tetragonal BaRh2GaAs (barium rhodium gallium arsenide) [I4mm] was studied in DFT (r2SCAN), where its wavelength (dip in reflectance) equals 490 nm and its reflectance (dip in reflectance) equals 40 %.

monoclinic In3GaN4 (indium gallium nitride) [Cm] was studied in DFT (r2SCAN), where its lattice thermal conductivity along a at 300 K by the Boltzmann equation in r2SCAN equals 53.96 W/(m K), its lattice thermal conductivity along b at 300 K by the Boltzmann equation in r2SCAN equals 63.10 W/(m K), its lattice thermal conductivity along c at 300 K by the Boltzmann equation in r2SCAN equals 56.22 W/(m K), its free path beyond which half of the heat is carried at 300 K by the Boltzmann equation in r2SCAN equals 239.1 nm, its mean lattice thermal conductivity with one isotope of each element at 300 K by the Boltzmann equation in r2SCAN equals 58.29 W/(m K) and its share of the heat-carrying phonons' scattering that is by four-phonon collisions at 300 K by the Boltzmann equation in r2SCAN equals 6.0 %.

Within DFT-PBEsol, tetragonal MgCd4O5 (magnesium cadmium oxide) [I-4] (under uniaxial strain of -2.25% in the [001] direction) is found to have a lowest optical phonon at the zone centre (negative if imaginary) of 77.44 cm⁻¹.

Within r2SCAN+rVV10, rhombohedral Cs2Rb2ZnBi2 intermetallic [R-3m] is found to have an energy above hull of 16 meV/atom, a cohesive energy of 1.91 eV/atom, a density of 4.25 g/cm³ and a formation energy with spin-orbit coupling of -0.475 eV/atom.